At the optB86b-vdW level, Ta₂Se [#129] shows a unit-cell volume of 113.4 Å³ and a number of formula units Z of 2.
At the DFT-PBEsol level, PdZrSr₂O₆ [#225] shows a unit-cell volume (Z = 4) of 512.6 Å³.
At the r2SCAN+rVV10 level, InSiTe₃ [#148] shows a unit cell volume (hexagonal axes) of 942.9 Å³ and a number of atoms in the cell of 30.
At the r2SCAN+rVV10 level, AsSe2 [P21] shows a volume of the unit cell (24 atoms) of 624.0 Å³ and a volume per atom of 26.00 Å³.
According to DFT-r2SCAN, NiCu₄O₅ [#12] has a cell volume of 195.6 Å³, a number of atoms in the cell of 20 and a volume per atom of 9.780 Å³.
At the DFT-HSE06 level, Sr₂N₂Cl [#15] shows a unit-cell volume (20 atoms) of 400.4 Å³.
According to PET-OMAD-S (machine-learned potential), RhPdAs [P-62m] has a unit-cell volume (9 atoms) of 131.7 Å³.
According to DFT-r2SCAN, PtMgY₂O₆ [#146] has a cell volume (hexagonal axes, Z = 3) of 357.6 Å³.
At the DFT-r2SCAN level, YCuO3 [Pbcm] shows a cell volume of 242.0 Å³ and a number of formula units Z of 4.
At the DFT (LDA) level, CsCl-type RuSi shows a volume of the conventional unit cell of 24.43 Å³ and a number of atoms in the cell of 2.
According to DFT-r2SCAN, ZnPb₄Se₅ [#166] has a conventional cell volume (hexagonal axes, 30 atoms) of 814.1 Å³.
At the DFT-r2SCAN level, CoLuC [#129] shows a volume of the unit cell of 82.68 Å³ and a number of atoms in the cell of 6.